Computed values

Q: What does GGA-PBEsol give for Be$_7$SiN$_6$ (Pmn2$_1$, orthorhombic)?
A: The net moment is 0.0 μB per atom.

Task: estimate the r2SCAN+rVV10 result for nickel boride (Ni$_2$B) (I4/mcm, tetragonal).
Answer: net moment 0.0 μB per atom

Task: estimate the r²SCAN result for Li$_2$SiS$_3$ (Cc, monoclinic).
Answer: net moment 0.0 μB per atom

Task: estimate the r2SCAN+D4 result for mercury bromide (Hg$_7$Br$_4$) (C2/m, monoclinic).
Answer: net moment 0.0 μB per atom

Q: What does r2SCAN+U give for Ca2Fe7O11 (P-1)?
A: The net moment is 0.0 μB per atom.

Q: What does r2SCAN+rVV10 give for Ca3La2Sb4 (P-3m1)?
A: The net moment is 0.0 μB per atom.

Q: What does HSE give for La2PtO2 (P-3m1)?
A: The net moment is 0.0 μB per atom.

Q: What does r²SCAN give for LiMgGa$_4$ intermetallic (P$\bar{6}$m2, hexagonal)?
A: The net moment is 0.0 μB per atom.

Task: estimate the rev-vdW-DF2 result for Ge$_2$Se$_3$Cl$_2$ (Amm2, orthorhombic).
Answer: net moment 0.0 μB per atom

Task: estimate the r2SCAN+U result for lithium nickel ruthenium oxide (Li$_3$Ni$_2$RuO$_6$) (C2/m, monoclinic).
Answer: net moment 0.0 μB per atom

Q: What does GGA-PBE give for CaLaScO4 (C2/m)?
A: The net moment is 0.0 μB per atom.

Task: estimate the r²SCAN result for TiW2Ni2Ir5 (Amm2).
Answer: net moment 0.0 μB per atom

Task: estimate the r²SCAN result for cesium copper sulfide (Cs$_2$CuS$_2$) (I4/mmm, tetragonal) (remark: the magnetic order is undecided).
Answer: net moment 0.2 μB per atom

Task: estimate the r2SCAN+rVV10 result for Si$_2$O$_3$F$_2$ (Fdd2, orthorhombic).
Answer: net moment 0.0 μB per atom

Q: What does r²SCAN give for iron tantalum oxide (FeTaO$_4$) (P2/c, monoclinic)?
A: The net moment is 0.0 μB per atom.

Task: estimate the r²SCAN result for WPt$_2$ intermetallic (Immm, orthorhombic).
Answer: net moment 0.0 μB per atom